* Sr4Sb2Te [I-42d], temperature: 300, bands: hse06, carriers: electrons, doping: 19: AMSET without the carriers' screening of phonons (r2SCAN's bands fitted to HSE06's, with spin-orbit coupling) S (AMSET, n_e = 10¹⁹ cm⁻³, T = 300 K) -456 μV K⁻¹, (S²σ)_max (n-type, T = 300 K, AMSET) 11.8 μW/(cm K²), AMSET-calculated best-axis power factor (PF) at 300 K, maximized over electron concentration 17.2 μW/(cm K²), n-type power factor anisotropy at 300 K (AMSET, best-axis peak over worst-axis value at the same doping) 2.0, peak dimensionless figure of merit for electron carriers at 300 K with an assumed phonon thermal conductivity κ_ph 0.31